Computed values

Within MACE-MPA-0 (machine-learned potential), VW2Si3Ge3 (Cm) is found to have a volume of the unit cell of 254.8 Å³ and a number of formula units Z of 2.

Within r2SCAN meta-GGA, CsPbBiF6 (P-1) is found to have a volume of the unit cell of 345.8 Å³, a number of atoms in the cell of 18 and a volume per atom of 19.21 Å³.

Within r2SCAN meta-GGA, Mo3N4Ti (Pm-3m, #221) is found to have a volume of the unit cell of 79.56 Å³ and a number of atoms in the cell of 8.

Within r2SCAN meta-GGA, B4Cr2TaV3 (I4/m, #87) is found to have a volume of the unit cell of 795.2 Å³ and a number of formula units Z of 8.

Within vdW-DF-cx, NdCBr (C2/m) is found to have a volume of the unit cell (12 atoms) of 282.6 Å³ and a volume per atom of 23.55 Å³.

AgCuLi2O4 (Pmm2, #25) was studied in DFT (PBEsol), where its volume of the unit cell equals 90.00 Å³ and its number of formula units Z equals 1.

Within DFT (PBEsol), PdSiZr (P63mc, #186) is found to have a volume of the unit cell of 100.0 Å³, a number of formula units Z of 2 and a volume per atom of 16.67 Å³.

Within DFT (PBE), CuI4Na3 (P-43m, #215) is found to have a volume of the unit cell (Z = 1) of 324.6 Å³.